Simulation summary

compound, space group, case, functional, "Seebeck coefficient without doping at 600 K, with scattering in proportion to the density of states [μV/K]"
rhombohedral arsenic(III) selenide, "R-3m, No. 166", temperature: 600, scattering in proportion to the density of states in r2SCAN with spin-orbit coupling, -138